Simulation summary

1. Ti2Al3 (P4/m): EAM (force field) cell volume V (Z = 2) 172.8 Å³